First-principles data

DFT-PBEsol gives InGaPSb (R3m) a unit cell volume (hexagonal axes) of 322.6 Å³ and a number of formula units Z of 3.
MACE-MPA-0 (machine-learned potential) predicts that Fe<sub>2</sub>PtNi<sub>9</sub> (Cmmm) has a unit cell volume (24 atoms) of 276.7 Å³.
r2SCAN+rVV10 gives CaLa<sub>2</sub>GeCl<sub>4</sub> (P-3m1) a unit cell volume (Z = 1) of 233.4 Å³.
GFN1-xTB (tight binding) predicts that InGa<sub>5</sub>As<sub>6</sub> (P31m) has a unit cell volume of 289.9 Å³, a number of atoms in the cell of 12 and a volume per atom of 24.15 Å³.
r2SCAN+rVV10 gives K2PdH5 (P4/mmm) a cell volume (16 atoms) of 257.1 Å³.
DFT-r2SCAN gives LuHfO3Br (P21/c) a unit-cell volume of 382.6 Å³, a number of formula units Z of 4 and a volume per atom of 15.94 Å³.
DFT-PBEsol gives FeP<sub>2</sub> (I4/mcm) a cell volume (12 atoms) of 138.8 Å³ and a volume per atom of 11.56 Å³.
DFT-HSE06 gives Er<sub>2</sub>CdS<sub>4</sub> (Fd-3m) a cell volume of 1393 Å³ and a number of atoms in the cell of 56.
PET-OMAD-S (machine-learned potential) predicts that ZrIrCu (Cmcm) has a volume of the unit cell (Z = 4) of 191.6 Å³ and a volume per atom of 15.96 Å³.
DFT-r2SCAN predicts that CaLa<sub>2</sub>RuC<sub>4</sub> (C2/m) has a unit cell volume of 271.0 Å³ and a number of formula units Z of 2.
WC predicts that defect stannite ZnIn2Se4 (I-42m) has a unit cell volume (14 atoms) of 370.0 Å³ and a volume per atom of 26.43 Å³.
DFT-PBEsol gives Ag<sub>2</sub>Ga<sub>2</sub>SSe<sub>3</sub> (C2) a unit cell volume of 372.8 Å³ and a number of formula units Z of 2.
DFT-PBEsol predicts that Ni2AgSn2 (P3m1) has a conventional cell volume of 83.19 Å³ and a number of formula units Z of 1.
DFT-r2SCAN gives CaYPt<sub>4</sub>In<sub>2</sub> (P-6m2) a cell volume V of 162.2 Å³ and a number of formula units Z of 1.
SCAN+rVV10 predicts that InVO<sub>4</sub> (Cmcm) has a volume of the unit cell (24 atoms) of 320.6 Å³ and a volume per atom of 13.36 Å³.
DFT-r2SCAN gives Y<sub>4</sub>Pa<sub>3</sub>As<sub>7</sub> (I4/mmm) a unit cell volume (Z = 2) of 684.6 Å³ and a volume per atom of 24.45 Å³.